{"formula": "monoclinic CsGeI3", "sg": "C2/m", "xc": "r2SCAN+rVV10", "dNN(Ge–I) [Å]": 2.99, "dNN(Cs–I) [Å]": 4.10}
{"formula": "triclinic SrBi6V4O20", "sg": "P-1", "xc": "r²SCAN", "dNN(V–O) [Å]": 1.70, "dNN(Bi–O) [Å]": 2.13, "dNN(Sr–O) [Å]": 2.52}
{"formula": "tetragonal BiFeO4", "sg": "I41/a", "xc": "r2SCAN+U", "dNN(Fe–O) [Å]": 1.91, "dNN(Bi–O) [Å]": 2.12}
{"formula": "rhombohedral Ba2La2NiTe2O12", "sg": "R-3", "xc": "r2SCAN+U", "dNN(Te–O) [Å]": 1.89, "dNN(Ni–O) [Å]": 2.09, "dNN(La–O) [Å]": 2.52, "dNN(Ba–O) [Å]": 2.70}
{"formula": "H2SO4", "sg": "P21/c", "xc": "r2SCAN+rVV10", "dNN(H–O) [Å]": 0.99, "dNN(S–O) [Å]": 1.43}
{"formula": "CePtSn", "sg": "P-62m", "xc": "r²SCAN", "dNN(Pt–Sn) [Å]": 2.82, "dNN(Ce–Pt) [Å]": 3.10}
{"formula": "monoclinic Ba6Ag2AuO", "sg": "P21/c", "xc": "r²SCAN", "dNN(Ba–O) [Å]": 2.74, "dNN(Ba–Au) [Å]": 3.22, "dNN(Ba–Ag) [Å]": 3.39}
{"formula": "rhombohedral BaBi2US6", "sg": "R-3", "xc": "r2SCAN+rVV10", "dNN(U–S) [Å]": 2.71, "dNN(Bi–S) [Å]": 2.74, "dNN(Ba–S) [Å]": 3.11}
{"formula": "triclinic InSnICl2", "sg": "P1", "xc": "r2SCAN+rVV10", "dNN(Sn–Cl) [Å]": 2.63, "dNN(Sn–I) [Å]": 2.94, "dNN(In–Cl) [Å]": 2.95}
{"formula": "orthorhombic Zr4Rh3Au", "sg": "Imm2", "xc": "r²SCAN", "dNN(Zr–Rh) [Å]": 2.70, "dNN(Zr–Au) [Å]": 2.85}
{"formula": "tetragonal Ba5ZnI4", "sg": "I4/m", "xc": "r2SCAN+rVV10", "dNN(Ba–Zn) [Å]": 3.28, "dNN(Ba–I) [Å]": 3.49}
{"formula": "orthorhombic KCuZnS2", "sg": "Cmme", "xc": "r²SCAN", "dNN(Cu–S) [Å]": 2.14, "dNN(Zn–S) [Å]": 2.38, "dNN(K–S) [Å]": 3.30}
{"formula": "monoclinic Rb5H3Cl2", "sg": "C2/m", "xc": "r2SCAN+rVV10", "dNN(Rb–H) [Å]": 2.79, "dNN(Rb–Cl) [Å]": 3.32}
{"formula": "triclinic In(SeO3)F", "sg": "P-1", "xc": "r²SCAN", "dNN(Se–O) [Å]": 1.68, "dNN(In–O) [Å]": 2.09, "dNN(In–F) [Å]": 2.10}
{"formula": "tetragonal PrZn2PN4", "sg": "I-42m", "xc": "r²SCAN", "dNN(P–N) [Å]": 1.66, "dNN(Zn–N) [Å]": 2.06, "dNN(Pr–N) [Å]": 2.51}
{"formula": "AgCdTeBr", "sg": "R3m", "xc": "r2SCAN+rVV10", "dNN(Ag–Te) [Å]": 2.71, "dNN(Cd–Br) [Å]": 2.73}